Computed values

PBEsol gives SrCuZnGe₂ (P4/nmm) a unit cell volume of 189.3 Å³ and a number of atoms in the cell of 10.